DFT results

Q: What does DFT (r2SCAN) give for FeRu₄Ir₃ [Pmn2₁, No. 31]?
A: The Bader volume averaged over Fe sites is 9.5 Å3, the Bader volume averaged over Ru sites is 13.3 Å3 and the Bader volume averaged over Ir sites is 15.5 Å3.

Task: estimate the DFT (r2SCAN) result for Rh₃NiGa₂ [P3̄m1, No. 164] ([0001], [112̄0] shear strain component = +1.5%).
Answer: calculated energy gap 0.00 eV

Task: estimate the DFT (r2SCAN) result for Cs2TmLuO4 [P-3m1].
Answer: average volume per atom 17.7 A^3/atom

Task: estimate the r²SCAN+U result for iron oxyfluoride (FeOF) [P4₂/m, No. 84].
Answer: Fe RMS displacement per axis at 0 K 0.039 angstrom, O RMS displacement per axis at 0 K 0.055 angstrom and F RMS displacement per axis at 0 K 0.059 angstrom

Q: What does DFT (r2SCAN) give for SrMgSi [Pnma, No. 62]?
A: The average volume per atom is 25.4 A^3/atom.

Q: What does DFT (r2SCAN) give for Sr2BeGe2O7 [P-421m]?
A: The formation energy relative to the convex hull is 0.0 meV/atom, the cohesive energy per atom is 5.53 eV per atom and the mass density is 4.56 g/cm3.

Task: estimate the r²SCAN+rVV10 result for barium zirconium sulfide (BaZrS₃) [Cc, No. 9].
Answer: Zr quadrupolar coupling constant C_Q (absolute value) 26.8 MHz and highest Zr NQR frequency 7.76 MHz

Task: estimate the PBEsol0+SOC result for ordered MgSiP₀.₅Sb₁.₅ [C2, No. 5].
Answer: lowest optical-branch frequency at the BZ center (negative for an imaginary mode) 60.26 cm^-1

Task: estimate the DFT (r2SCAN) result for RhSn(210) [P2₁3, No. 198].
Answer: WF 4.55 eV

Q: What does DFT (r2SCAN) give for Ba₂CuO₂F [R3̄m, No. 166]?
A: The elastic constant C11 is 83.9 GPa, the elastic constant C12 is 53.0 GPa, the elastic constant C13 is 39.8 GPa, the elastic constant C33 is 47.0 GPa, the elastic constant C44 is 14.3 GPa and the elastic constant C14 is 0.2 GPa.

Q: What does r²SCAN+rVV10 give for GaSe₂ [C2/m, No. 12]?
A: The B_0 is 38 GPa.

Q: What does r²SCAN+rVV10 with HSE06 band edges give for a P-on-S substitution in 1T-platinum(IV) sulfide [P3̄m1, No. 164] (in the growth limit that most favours this defect)?
A: The energy of defect formation with the Fermi level at the gap centre is 1.19 eV.